trigonal Pb3SSeTe (P3m1, No. 156) | PBEsol | cell volume: 174.2 Å³ | number of atoms in the cell: 6 | volume per atom: 29.03 Å³
YSi2 (P6/mmm) | SCAN+rVV10 | cell volume (Z = 1): 56.54 Å³
NbF5 (C2/m) | r2SCAN | cell volume (48 atoms): 690.7 Å³
tetragonal In2ZnNb3 (P4/mmm, No. 123) | r2SCAN | cell volume (6 atoms): 109.1 Å³
Na4Mn2Sc3RhO10 (P3m1) | HSE06 | cell volume (20 atoms): 234.2 Å³ | volume per atom: 11.71 Å³
triclinic MoCeLi2F8 (P-1, No. 2) | r²SCAN+U | cell volume: 152.6 Å³ | number of formula units Z: 1 | volume per atom: 12.72 Å³
orthorhombic ZnMgSeTe (Pmm2, No. 25) | PET-OMat-S (machine-learned potential) | cell volume: 114.1 Å³ | number of formula units Z: 1 | volume per atom: 28.53 Å³
orthorhombic AlB2N3 (Imm2, No. 44) | BEEF-vdW | cell volume: 88.49 Å³ | number of atoms in the cell: 12
tetragonal ZnTh6Ge2 (I4/mcm, No. 140) | r2SCAN | cell volume: 998.3 Å³ | number of atoms in the cell: 36
triclinic C10H10Au2Cl2N2O2 (P-1, No. 2) | HSE06+D3 | cell volume (Z = 2): 729.8 Å³
orthorhombic AgTlS (Pnma, No. 62) | r2SCAN | cell volume (Z = 4): 291.7 Å³ | volume per atom: 24.31 Å³
Ce2Np2N7 (Fd-3m) | r2SCAN | cell volume (Z = 8): 1229 Å³ | volume per atom: 13.97 Å³
Zr2Nb2MoAl (Cmcm) | PBEsol | cell volume (Z = 4): 443.0 Å³ | volume per atom: 18.46 Å³
CsRbK2ZnAs2 (R3m) | HSE06 | cell volume (hexagonal axes): 860.4 Å³ | number of atoms in the cell: 21 | volume per atom: 40.97 Å³
Ba2GeO4 (P21/m) | MACE-MPA-0 (machine-learned potential) | cell volume: 266.2 Å³ | number of formula units Z: 2 | volume per atom: 19.02 Å³
tetragonal MgZnPt2Sr (I-4m2, No. 119) | PBEsol | cell volume: 201.0 Å³ | number of atoms in the cell: 10
tetragonal NbFr2SeICl4 (I4mm, No. 107) | r2SCAN | cell volume: 652.9 Å³ | number of atoms in the cell: 18
tetragonal Ni3Hf5 (P4/mmm, No. 123) | PBEsol | cell volume: 135.7 Å³ | number of formula units Z: 1
triclinic Mo3ZrS4Se2Te2 (P1, No. 1) | r²SCAN+D3(BJ) | cell volume (12 atoms): 252.6 Å³
trigonal PuAgLiCl6 (P-31c, No. 163) | r²SCAN+rVV10 | cell volume: 435.8 Å³ | number of formula units Z: 2
Ti2Mo2SnC3 (P3m1) | r2SCAN | cell volume: 98.32 Å³ | number of atoms in the cell: 8 | volume per atom: 12.29 Å³
trigonal Zn2Ni2NbTi (P-3m1, No. 164) | r2SCAN | cell volume: 80.16 Å³ | number of formula units Z: 1
trigonal Nb4CNS2 (P-3m1, No. 164) | PBE | cell volume (Z = 1): 109.8 Å³
rhombohedral Ba3As2 (R-3c, No. 167) | r²SCAN+rVV10 | cell volume (hexagonal axes, Z = 6): 1301 Å³
BiTeF (P3m1) | r²SCAN+D4 | cell volume: 75.39 Å³ | number of formula units Z: 1
hexagonal ZnS (P6222, No. 180) | rVV10 | cell volume (Z = 3): 111.2 Å³
orthorhombic GaIr3La6 (Amm2, No. 38) | r2SCAN | cell volume (Z = 2): 532.8 Å³
tetragonal CuCoMo2Nb2Ti2 (P-4m2, No. 115) | PBEsol | cell volume: 118.8 Å³ | number of formula units Z: 1 | volume per atom: 14.84 Å³
cubic GaOsNbBe (F-43m, No. 216) | r2SCAN | cell volume (Z = 4): 223.2 Å³
tetragonal Ti2Se (P4/nmm, No. 129) | HSE06 | cell volume: 113.0 Å³ | number of atoms in the cell: 6 | volume per atom: 18.83 Å³
rhombohedral Cd3PbTe4 (R3m, No. 160) | PBEsol | cell volume (hexagonal axes): 885.3 Å³ | number of atoms in the cell: 24
HfMo2N2 (Immm) | PBEsol | cell volume (Z = 2): 117.5 Å³